First-principles data

Pb5S3Se2 (R-3m) / r2SCAN / unit-cell volume (hexagonal axes) 832.4 Å³ / number of formula units Z 3 / volume per atom 27.75 Å³
Ga4InP4Sb (R3m) / r2SCAN / volume of the conventional unit cell (hexagonal axes) 688.6 Å³ / number of atoms in the cell 30
Ni2CuSc3 (P4/mmm) / r2SCAN / cell volume V 96.21 Å³ / number of atoms in the cell 6
HgPbSe2 (P3m1) / PBEsol / cell volume V 116.7 Å³ / number of atoms in the cell 4
Ge2SbGaTe5 (P3m1) / LDA / unit cell volume (Z = 1) 239.9 Å³ / volume per atom 26.66 Å³
CuAuMg4 (I422) / BLYP / cell volume (Z = 2) 240.7 Å³
BaSrGe4 (P2/m) / PBEsol / cell volume (6 atoms) 156.2 Å³
YLa3O6 (Ibca) / PBE0 / unit cell volume 1390 Å³ / number of atoms in the cell 80
Al4Ga2As5P (P3m1) / HSE06 / unit cell volume 269.0 Å³ / number of formula units Z 1
Ru4CrV3 (Im-3m) / SevenNet-l3i5 (machine-learned potential) / unit-cell volume 217.4 Å³ / number of atoms in the cell 16
Ga3Ni2Ba2 (C2/m) / r2SCAN / cell volume 304.4 Å³ / number of atoms in the cell 14
Hf3InN2 (P-6m2) / r2SCAN / unit cell volume (6 atoms) 89.76 Å³ / volume per atom 14.96 Å³